Calculated properties

| Compound | Space group | Method | Remark | Result |
|---|---|---|---|---|
| Rh₂YSb₂ | #129 | DFT (r2SCAN) | - | unit cell volume 208.4 Å³; number of atoms in the cell 10; volume per atom 20.84 Å³ |
| Pt2Si | I4/mmm | CHGNet 0.3.0 (machine-learned potential) | doubtful | unit cell volume 94.50 Å³; number of atoms in the cell 6 |
| BiPb₂Tl | #123 | r2SCAN+rVV10 | - | unit-cell volume 122.6 Å³; number of atoms in the cell 4; volume per atom 30.66 Å³ |
| Pb4SeTe3 | P4/mmm | r2SCAN+rVV10 | - | volume of the unit cell 263.4 Å³; number of formula units Z 1 |
| PtCoO₄ | #14 | r2SCAN+U | - | volume of the unit cell (12 atoms) 117.2 Å³; volume per atom 9.770 Å³ |
| RhCoGe₂ | #26 | DFT (r2SCAN) | - | unit cell volume 112.3 Å³; number of atoms in the cell 8; volume per atom 14.04 Å³ |
| MgBaS₂ | #59 | PET-OMat-S (machine-learned potential) | - | volume of the unit cell (8 atoms) 207.6 Å³; volume per atom 25.95 Å³ |
| Ga₄BaSe₇ | #7 | hybrid DFT (HSE06) | - | volume of the unit cell 653.8 Å³; number of formula units Z 2 |
| NpCuBiO₆ | #9 | r2SCAN+U | - | unit cell volume 500.0 Å³; number of formula units Z 4 |
| Al3InP4 | P-43m | DFT (PBE) | - | unit cell volume 176.7 Å³; number of atoms in the cell 8 |
| Y2CoIr2Pd | C2/m | DFT (r2SCAN) | not the ground state | unit cell volume (Z = 2) 210.5 Å³ |
| Ca3O2Se | I4/mmm | DFT (PBEsol) | - | cell volume 218.5 Å³; number of atoms in the cell 12 |
| NbSiCSn | #160 | r2SCAN+rVV10 | - | volume of the unit cell (hexagonal axes, Z = 6) 400.1 Å³ |
| GaLiSe₂ | #160 | DFT (PBE) | - | volume of the unit cell (hexagonal axes) 290.2 Å³; number of atoms in the cell 12 |
| α-Li₃Sb | - | DFT (PBE) | - | unit cell volume 157.3 Å³; number of formula units Z 2 |
| WTa₄GeB₂ | #140 | DFT (r2SCAN) | - | unit-cell volume 443.5 Å³; number of formula units Z 4 |
| CsCl-type RuZr | - | DFT (r2SCAN) | - | conventional cell volume 34.62 Å³; number of formula units Z 1 |
| CsCl-type ThTe | - | r2SCAN+rVV10 | - | volume of the conventional unit cell (2 atoms) 56.86 Å³ |
| Hg₃Cd₃Se₅Te | #12 | MACE-MPA-0 (machine-learned potential) | - | unit-cell volume 605.7 Å³; number of atoms in the cell 24; volume per atom 25.24 Å³ |
| Sn6S3Te2Se | Cm | BLYP | doubtful: it relaxed to a cell whose proportions differ from the given one's by over 8% | cell volume V 796.9 Å³; number of atoms in the cell 24 |
| TiGaBa₃N₄ | #15 | DFT (r2SCAN) | - | volume of the unit cell 1451 Å³; number of atoms in the cell 72; volume per atom 20.15 Å³ |
| AlAuYLi | #216 | DFT-LDA | - | unit-cell volume 281.3 Å³; number of atoms in the cell 16 |
| Co₂RuSi₆ | #71 | DFT (PBEsol) | - | unit cell volume (Z = 2) 238.4 Å³ |
| SrMoO4 | I41/amd | DFT (r2SCAN) | - | cell volume V 403.8 Å³; number of formula units Z 4 |
| Zn₂TbRbS₄ | #164 | r2SCAN+rVV10 | - | cell volume V 185.9 Å³; number of atoms in the cell 8; volume per atom 23.24 Å³ |
| PtCu2 | Immm | DFT (PBEsol) | - | unit cell volume (6 atoms) 76.32 Å³; volume per atom 12.72 Å³ |
| TiCoYI₇ | #12 | r2SCAN+U+rVV10 | - | unit-cell volume 1462 Å³; number of formula units Z 4 |
| Cu₃V | #194 | DFT (PBEsol) | - | unit-cell volume (8 atoms) 96.92 Å³ |
| MoSnSrO₆ | #149 | DFT (r2SCAN) | - | unit cell volume 130.3 Å³; number of atoms in the cell 9 |
| MgCuO2 | P-6m2 | AM05 | - | unit cell volume (Z = 1) 43.40 Å³ |
| LaTh2As3Te | P212121 | r2SCAN+rVV10 | - | unit cell volume 750.7 Å³; number of formula units Z 4; volume per atom 26.81 Å³ |
| Tl₂BaS₂ | #166 | BEEF-vdW | - | unit cell volume (hexagonal axes) 520.4 Å³; number of atoms in the cell 15; volume per atom 34.69 Å³ |